First-principles data

## SrLaGa (Cmcm, #63)
r2SCAN results
4p-projected electron count per Ga site in the occupied bands: 2.2
DOS-weighted average of E − EF over occupied Ga 4p states: -1.45 eV

## CmRuCu (Imma, #74)
r2SCAN results
3d-projected electron count per Cu site in the occupied bands: 9.7
DOS-weighted average of E − EF over occupied Cu 3d states: -3.23 eV

## KMnBrCl2 (P4/mmm, #123)
r2SCAN+U+rVV10 results
3p-projected electron count per Cl site in the occupied bands: 5.7
mean energy of the filled chlorine 3p states measured from the valence band edge: -1.92 eV

## La3As2O (Pnma, #62)
r2SCAN+rVV10 results
5d-projected electron count per La site in the occupied bands: 1.8
DOS-weighted average of E − EF over occupied La 5d states: -3.18 eV
4f-projected electron count per La site in the occupied bands: 0.2
DOS-weighted average of E − EF over occupied La 4f states: -2.85 eV
4s-projected electron count per As site in the occupied bands: 1.5
DOS-weighted average of E − EF over occupied As 4s states: -10.58 eV